{"compound": "K₂Mn(SO₄)F₃", "space_group": "Pbcn, no. 60", "method": "r2SCAN+U", "electrons per atom (filled shells, K 3p)": 6.0, "band centre from the valence band top (filled shells, K 3p) [eV]": -11.44, "electrons per atom (filled shells, Mn 3d)": 4.8, "band centre from the valence band top (filled shells, Mn 3d) [eV]": -3.60, "electrons per atom (filled shells, S 3p)": 1.2, "band centre from the valence band top (filled shells, S 3p) [eV]": -6.59}